Calculated properties

powellite (CaMoO₄) / DFT (PBEsol) (remark: doubtful) / direction-averaged hole mass m_h (harmonic mean): 2.087 m_e
CaO₂ (space group C2/c, no. 15) / mBJ (remark: doubtful) / direction-averaged hole mass m_h (harmonic mean): 2.961 m_e
Be₂PN₃ (space group Cmc2₁, no. 36) / GLLB-SC / direction-averaged hole mass m_h (harmonic mean): 1.023 m_e
LiHg₂AlSe₄ (space group I4̄2m, no. 121) / r2SCAN meta-GGA / direction-averaged hole mass m_h (harmonic mean): 0.294 m_e
LaLu₄AgS₈ (space group R3m, no. 160) / MVS / direction-averaged hole mass m_h (harmonic mean): 1.113 m_e
BeMg2Zn2SeTe4 (space group Cm) / DFT (PBEsol) / direction-averaged hole mass m_h (harmonic mean): 0.339 m_e
Li₂ZnSiS₂Se₂ (space group C2, no. 5) / DFT (PBEsol) / direction-averaged hole mass m_h (harmonic mean): 1.102 m_e / Hill shear modulus: 18.92 GPa / polycrystalline Young's modulus (Hill): 49.89 GPa / ν_H: 0.318 / polycrystalline P-wave velocity: 4.592 km s⁻¹
ordered W₀.₇₅Mo₀.₂₅O₃ (space group Pmm2, no. 25), -0.5% biaxial strain in the (010) plane / DFT (PBEsol) (remark: doubtful) / direction-averaged hole mass m_h (harmonic mean): 1.634 m_e
SrIn₂N₂ (space group P6₃/mmc, no. 194) / r²SCAN+D3(BJ)+SOC / direction-averaged hole mass m_h (harmonic mean): 0.224 m_e
MgZn₆Te₇ (space group R3m, no. 160) / r2SCAN meta-GGA / direction-averaged hole mass m_h (harmonic mean): 0.278 m_e
LiAg₂NbSeS₃ (space group Cm, no. 8) / optB88-vdW / direction-averaged hole mass m_h (harmonic mean): 0.858 m_e / ΔE_mix vs. P4̄2m LiAg₂NbSe₄ and P4̄2m LiAg₂NbS₄: -2.388 meV/atom
HfZr₂S₃Se₃ (space group R3, no. 146) / r²SCAN+D3(BJ) / direction-averaged hole mass m_h (harmonic mean): 0.351 m_e